DFT results

When PtAu5 in No. 65 is calculated with DFT-r2SCAN, the energy above hull is 25 meV/atom, the cohesive energy is 3.77 eV/atom, the states at Fermi level is 0.34 per eV per atom, the unenhanced Sommerfeld coefficient is 4.86 mJ/(mol K²), the density is 18.9 g/cm³ and the formation energy with spin-orbit coupling is 0.025 eV/atom.
We ran PBEsol+DMFT on RuN2 in No. 58 and found that its electronic heat capacity coefficient γ is 3.921 mJ/(mol K²).
When Ir2CoPdSi2 in No. 156 ((0001) biaxial strain, ε = -3%) is calculated with PBEsol+DMFT, the electronic heat capacity coefficient γ is 40.446 mJ/(mol K²).
When CsCl-type RuTi is calculated with PET-OMAD-S (machine-learned potential), the mean linear thermal expansion coefficient at 300 K is 7.743 10⁻⁶/K, the mean Grüneisen parameter at 300 K is 1.785, the heat capacity at constant pressure at 300 K is 46.14 J/(mol K) and the entropy at 298.15 K is 53.42 J/(mol K).
When Ti2AlSn3 in No. 38 is calculated with DFT-r2SCAN, the energy above hull is 79 meV/atom, the cohesive energy is 4.02 eV/atom, the states at Fermi level is 0.38 per eV per atom, the unenhanced Sommerfeld coefficient is 5.40 mJ/(mol K²), the density is 6.73 g/cm³ and the formation energy with spin-orbit coupling is -0.228 eV/atom.
When MnNiPtGa in No. 216 is calculated with DFT-r2SCAN, the energy above hull is 68 meV/atom, the cohesive energy is 4.61 eV/atom, the states at Fermi level is 0.67 per eV per atom, the unenhanced Sommerfeld coefficient is 6.36 mJ/(mol K²), the density is 11.6 g/cm³ and the formation energy with spin-orbit coupling is -0.502 eV/atom.
We ran DFT-r2SCAN on Sc5SnSe4 in No. 87 and found that its energy above hull is 48 meV/atom, its cohesive energy is 4.93 eV/atom, its states at Fermi level is 0.48 per eV per atom, its unenhanced Sommerfeld coefficient is 11.4 mJ/(mol K²), its density is 5.11 g/cm³ and its formation energy with spin-orbit coupling is -1.582 eV/atom.
We ran DFT-r2SCAN on Hf2Fe in I4/mcm and found that its energy above hull is 125 meV/atom, its cohesive energy is 5.80 eV/atom, its states at Fermi level is 0.84 per eV per atom, its unenhanced Sommerfeld coefficient is 5.91 mJ/(mol K²), its density is 12.62 g/cm³ and its formation energy with spin-orbit coupling is -0.012 eV/atom.
When CaY5In6 in No. 71 is calculated with DFT-r2SCAN, the energy above hull is 15 meV/atom, the cohesive energy is 3.69 eV/atom, the states at Fermi level is 0.46 per eV per atom, the unenhanced Sommerfeld coefficient is 13.1 mJ/(mol K²) and the density is 6.09 g/cm³.
When La2NiSnO6 in No. 14 is calculated with r2SCAN+U, the vibrational entropy (50 K) is 16 J/(mol K), the vibrational entropy (100 K) is 59 J/(mol K), the vibrational entropy (200 K) is 149 J/(mol K), the vibrational entropy (298 K) is 224 J/(mol K), the vibrational entropy (600 K) is 380 J/(mol K) and the vibrational entropy (1000 K) is 503 J/(mol K).
We ran PBEsol+DMFT on the Co2Ni3 (001) surface in No. 139 (17.5 Å thick film) and found that its electronic heat capacity coefficient γ is 138.50 mJ/(mol K²).
We ran PBEsol+DMFT on FeIr3 in No. 221 (uniaxial [110] strain of +2.25%) and found that its electronic heat capacity coefficient γ is 16.384 mJ/(mol K²).
When Cr2Ir3Rh9Pd2 in No. 42 is calculated with PBEsol+DMFT, the electronic heat capacity coefficient γ is 60.72 mJ/(mol K²).
When In6IrCl10 in No. 2 is calculated with r2SCAN+rVV10, the energy above hull is 43 meV/atom, the cohesive energy is 3.31 eV/atom, the states at Fermi level is 0.14 per eV per atom, the unenhanced Sommerfeld coefficient is 5.8 mJ/(mol K²), the density is 4.37 g/cm³ and the formation energy with spin-orbit coupling is -1.156 eV/atom.
When MgSn3Te4 in No. 123 is calculated with r2SCAN+rVV10, the isochoric heat capacity (50 K) is 124.0 J/(mol K), the isochoric heat capacity (100 K) is 173.6 J/(mol K), the isochoric heat capacity (200 K) is 192.0 J/(mol K), the isochoric heat capacity (298 K) is 196.0 J/(mol K), the isochoric heat capacity (600 K) is 198.4 J/(mol K) and the isochoric heat capacity (1000 K) is 199.2 J/(mol K).
When Ba4PdZn3 in No. 25 is calculated with DFT-r2SCAN, the energy above hull is 33 meV/atom, the cohesive energy is 2.37 eV/atom, the states at Fermi level is 0.84 per eV per atom, the unenhanced Sommerfeld coefficient is 15.76 mJ/(mol K²) and the density is 5.11 g/cm³.
When Pd4Al7In in No. 215 is calculated with PET-OMAD-S (machine-learned potential), the mean linear thermal expansion coefficient at 300 K is 13.11 10⁻⁶/K, the mean Grüneisen parameter at 300 K is 2.067, the heat capacity at constant pressure at 300 K is 282.6 J/(mol K) and the entropy at 298.15 K is 358.8 J/(mol K).
When Ti4Ni2Ga5 in P2/m is calculated with DFT-r2SCAN, the energy above hull is 60 meV/atom, the cohesive energy is 4.33 eV/atom, the states at Fermi level is 0.43 per eV per atom, the unenhanced Sommerfeld coefficient is 11.0 mJ/(mol K²) and the density is 6.70 g/cm³.
When La6Sb4O12Te3 in Fd-3m is calculated with DFT-r2SCAN, the isochoric heat capacity (50 K) is 160 J/(mol K), the isochoric heat capacity (100 K) is 310 J/(mol K), the isochoric heat capacity (200 K) is 470 J/(mol K), the isochoric heat capacity (298 K) is 538 J/(mol K), the isochoric heat capacity (600 K) is 600 J/(mol K) and the isochoric heat capacity (1000 K) is 615 J/(mol K).
When Pt2InGa in No. 11 is calculated with DFT-r2SCAN, the energy above hull is 0.0 meV/atom, the cohesive energy is 4.83 eV/atom, the states at Fermi level is 0.24 per eV per atom, the unenhanced Sommerfeld coefficient is 2.28 mJ/(mol K²), the density is 13.04 g/cm³ and the formation energy with spin-orbit coupling is -0.649 eV/atom.
When YPd5Sb in P4/mmm is calculated with DFT-r2SCAN, the energy above hull is 6 meV/atom, the cohesive energy is 4.59 eV/atom, the states at Fermi level is 0.23 per eV per atom, the unenhanced Sommerfeld coefficient is 3.85 mJ/(mol K²), the density is 9.76 g/cm³ and the formation energy with spin-orbit coupling is -0.703 eV/atom.
When Ti6Ga2O in No. 225 is calculated with DFT-r2SCAN, the vibrational entropy (50 K) is 10.8 J/(mol K), the vibrational entropy (100 K) is 55.8 J/(mol K), the vibrational entropy (200 K) is 153.9 J/(mol K), the vibrational entropy (298 K) is 228.6 J/(mol K), the vibrational entropy (600 K) is 375.3 J/(mol K) and the vibrational entropy (1000 K) is 487.8 J/(mol K).
When Hf2Co2Ga in No. 127 is calculated with DFT-r2SCAN, the energy above hull is 112 meV/atom, the cohesive energy is 5.36 eV/atom, the states at Fermi level is 0.70 per eV per atom, the unenhanced Sommerfeld coefficient is 8.25 mJ/(mol K²), the density is 11.43 g/cm³ and the formation energy with spin-orbit coupling is -0.365 eV/atom.
We ran DFT-r2SCAN on Mg4In4Sn5 in No. 87 and found that its energy above hull is 120 meV/atom, its cohesive energy is 2.52 eV/atom, its states at Fermi level is 0.42 per eV per atom, its unenhanced Sommerfeld coefficient is 13.0 mJ/(mol K²), its density is 5.96 g/cm³ and its formation energy with spin-orbit coupling is 0.001 eV/atom.
When MgNiGe2O6 in C2/c is calculated with r2SCAN+U, the vibrational entropy (50 K) is 8 J/(mol K), the vibrational entropy (100 K) is 38 J/(mol K), the vibrational entropy (200 K) is 110 J/(mol K), the vibrational entropy (298 K) is 175 J/(mol K), the vibrational entropy (600 K) is 320 J/(mol K) and the vibrational entropy (1000 K) is 439 J/(mol K).
When Sc2Mn2FeCo3C2 in No. 69 is calculated with PBEsol+DMFT, the electronic heat capacity coefficient γ is 88.85 mJ/(mol K²).
We ran PBEsol+DMFT on YNi2In in No. 194 and found that its electronic heat capacity coefficient γ is 7.744 mJ/(mol K²).
We ran DFT-r2SCAN on Sc2Pd2Ag in No. 127 and found that its energy above hull is 29 meV/atom, its cohesive energy is 4.53 eV/atom, its states at Fermi level is 0.71 per eV per atom, its unenhanced Sommerfeld coefficient is 8.45 mJ/(mol K²) and its density is 7.41 g/cm³.
We ran PBEsol+DMFT on BaPd2Sn2 in No. 12 and found that its electronic heat capacity coefficient γ is 6.405 mJ/(mol K²).
We ran PBEsol+DMFT on RhPt3 in Pm-3m and found that its electronic heat capacity coefficient γ is 20.632 mJ/(mol K²).
We ran DFT-PBEsol on HfPdSi in No. 62 and found that its lowest optical phonon at the zone centre (negative if imaginary) is 104.5 cm⁻¹, its mean linear thermal expansion coefficient at 300 K is 7.919 10⁻⁶/K, its mean Grüneisen parameter at 300 K is 1.849, its heat capacity at constant pressure at 300 K is 68.82 J/(mol K) and its entropy at 298.15 K is 89.31 J/(mol K).
We ran DFT-r2SCAN on Ba3Sc4O9 in No. 148 and found that its volume at 300 K is 14.59 Å³/atom, its density at 300 K is 5.23 g/cm³, its static bulk modulus is 132 GPa, its bulk modulus at 0 K is 128 GPa, its bulk modulus at 300 K is 126 GPa and its heat capacity at constant pressure at 300 K is 334 J/(mol K).